Computed values

Hf2ZrIrAu2Al3 (#38) / r2SCAN meta-GGA / unit cell volume (18 atoms) 321.8 Å³
lutetium monoxide (#225) / HSE06 hybrid DFT / unit-cell volume 103.8 Å³ / number of atoms in the cell 8
La2Ag2Al (Immm) / SevenNet-0 (machine-learned potential) / unit cell volume 257.4 Å³ / number of atoms in the cell 10
Na8SeO3 (Pm-3m) / r2SCAN meta-GGA / conventional cell volume 199.3 Å³ / number of formula units Z 1 / volume per atom 16.60 Å³
RuRhCo2 (Cmmm) / PET-OMat-S (machine-learned potential) / cell volume 98.57 Å³ / number of atoms in the cell 8 / volume per atom 12.32 Å³
CsAg3Hg2SnAs4Se12 (#1) / r2SCAN+rVV10 / unit cell volume 648.8 Å³ / number of formula units Z 1
WRe2OsN (#186) / r2SCAN meta-GGA / conventional cell volume (Z = 2) 128.0 Å³ / volume per atom 12.80 Å³
Pd2Be17 (P-6m2) / r2SCAN meta-GGA / unit cell volume (19 atoms) 166.1 Å³
NaLi2BN2 (#139) / PET-OMAD-S+D3(BJ) (machine-learned potential) / unit cell volume 119.5 Å³ / number of formula units Z 2
ZrGeSi2O8 (#6) / rigid-ion Morse (force field) / cell volume V 116.3 Å³ / number of formula units Z 1
ordered ZnGeP1.5Sb0.5 (#5) / HSE06 hybrid DFT / volume of the unit cell (16 atoms) 351.6 Å³
B4NPAs2 (#111) / GFN1-xTB (tight binding) / volume of the unit cell 87.60 Å³ / number of atoms in the cell 8 / volume per atom 10.95 Å³
Ir2Ni (#63) / MACE-MPA-0 (machine-learned potential) / unit cell volume 161.4 Å³ / number of formula units Z 4
Ba3SrO4 (Pm-3m) / DFT (PBE) / unit cell volume 165.7 Å³ / number of atoms in the cell 8
Sr2Rh2Ga (#15) / r2SCAN+rVV10 / unit cell volume (20 atoms) 451.8 Å³ / volume per atom 22.59 Å³
CaPt2Cd (#225) / AM05 / volume of the conventional unit cell (Z = 4) 291.5 Å³